Formula & Space group & Method & Orbital moment of the most magnetic atom in PBEsol [μB] \\
\hline
CsCr$_{2}$OsO$_{6}$ & #182 & PBEsol with spin-orbit coupling in second variation & -0.034 \\